monoclinic ZrVSe4 [#12] by r2SCAN+rVV10 -> first-neighbor distance r(V–Se) 2.54 Å, first-neighbor distance r(Zr–Se) 2.65 Å
monoclinic InGa2AlO6 [#12] by r2SCAN -> ΔEf -2.3 eV atom⁻¹
orthorhombic La2Ga4O9 [#55] by r2SCAN -> c-axis electron effective mass 0.39 mₑ, electron effective mass along the b axis 0.40 mₑ, electron effective mass along a 0.41 mₑ
stannite Cu2CdGeSe4 by B3PW91 -> volume per atom 24 Å³/atom